Calculated properties

ZnCd3Al4As4O4 (P1, #1) | BLYP (remark: doubtful: it includes the strain energy of another functional's geometry) | ZnAlAsO–CdAlAsO mixing energy (Pca21 endmembers as reference): 0.561 meV per atom